With PBE, we obtain for RbAlHf$_2$S$_4$O$_2$ [Cmmm, #65] a unit cell volume of 418.2 Å³ and a number of formula units Z of 2. Calculations on KCuTe [P6$_3$/mmc, #194] with rev-vdW-DF2 yield a unit-cell volume of 173.5 Å³ and a number of formula units Z of 2. Calculations on 3R-indium monoselenide with PET-MAD (a learned potential that was trained on r²SCAN), at its own relaxed structure and not DFT's yield a conventional cell volume (hexagonal axes) of 362.4 Å³ and a number of atoms in the cell of 12. Calculations on Hf$_8$V$_3$CrIr$_4$ [Pm-3m, #221] with PBEsol yield a cell volume V of 268.1 Å³, a number of formula units Z of 1 and a volume per atom of 16.75 Å³. With r²SCAN+rVV10, we obtain for Ba$_5$PBr$_5$ [C2/m, #12] a unit cell volume of 832.7 Å³ and a number of atoms in the cell of 22. With LAK, we obtain for ScAuPtZn [F-43m, #216] a unit cell volume of 280.7 Å³, a number of formula units Z of 4 and a volume per atom of 17.54 Å³. With AM05, we obtain for K$_2$Li$_2$SeTe [P4mm, #99] a cell volume V of 162.8 Å³ and a number of formula units Z of 1. With r²SCAN+rVV10, we obtain for InGa6Sb29 [P3m1] a cell volume V of 1066 Å³ and a number of formula units Z of 1.